Calculated properties

Within HSE06, 12H-Na2Ba6Mn2Ru2O17 is found to have a largest sphere-integrated Mn moment magnitude of 1.55 μ_B, a largest sphere-integrated Ru moment magnitude of 1.49 μ_B and a largest sphere-integrated O moment magnitude of 0.20 μ_B. BaCuFeF7 in Cc was studied in r²SCAN+U, where its G-modulus equals 28.1 GPa, its Young modulus equals 73.8 GPa, its Poisson's coefficient ν equals 0.31, its ρ equals 4.91 g/cc, its K equals 65.0 GPa and its universal anisotropy equals 0.60. Ca2Pt3Al in R-3m was studied in r2SCAN, where its G-modulus equals 56.7 GPa, its Young modulus equals 148 GPa, its Poisson's coefficient ν equals 0.30, its ρ equals 10.4 g/cc, its K equals 125 GPa and its universal anisotropy equals 0.79. HfZrCS in R3m was studied in PBEsol, where its softest optical mode frequency at q = 0 (negative if unstable) equals 164.7 1/cm.